First-principles data

Compound & Space group & Theory & Volume of the conventional unit cell (8 atoms) [Å³] \\
\hline
galena (PbS) & Fm-3m & r²SCAN+rVV10 & 209.8 \\